Compound; Space group; Method; Remark; Result
CoScSi; Pnma; GGA-PBEsol; -; total magnetic moment per formula unit 0.00 Bohr magnetons
Ba3MgTe4; P21/m; r²SCAN; -; magnetic moment per formula unit 0.00 μB
BrIInRb; Pnma; HSE06+D3; -; total magnetic moment per formula unit 0.00 μB
AlB4Li2; R-3m; r2SCAN+rVV10; -; magnetic moment per formula unit 0.00 μB
LaMg2Si2; P4/mmm; r²SCAN; -; total magnetic moment per formula unit 0.00 Bohr magnetons
MgSb2O6 (magnesium antimonate); P-31m; r²SCAN; -; net magnetic moment 0.00 μB/formula unit
Ge3MnTe4; R-3m; N12; another spin order may be lower; total spin moment per formula unit 4.66 μB
Ga7AlN8; P3m1; r2SCAN+rVV10; -; magnetic moment per formula unit 0.00 μB